Simulation summary

formula	space group	method	unit-cell volume [Å³]	number of atoms in the cell
copper monoxide (CuO)	P4_2/mmc	PBE	44.98	4